Computed values

r2SCAN+rVV10 run on AuBa2I in R3m finished: nearest neighbours (Ba–Au) = 3.23 Å, nearest neighbours (Ba–I) = 3.69 Å